Simulation summary

## Na4InBr5 (space group I4/m)
the Bethe-Salpeter equation (on r2SCAN's bands) results
energy of the first bright exciton relative to the lowest singlet exciton: 0.000 meV
energy of the first non-dark singlet exciton relative to the lowest singlet: 0.000 meV